First-principles data

## orthorhombic SnCu2Te3 [Imm2]
hybrid DFT (HSE06) results
theoretical lowest direct bandgap: 0.29 eV
theoretical Eg^SOC: 0.00 eV

## rhombohedral Ga5P3Sb2 [R3m], +3% biaxial strain in the (11-20) plane
DFT-PBEsol results
volume: 24.3 Å³ per atom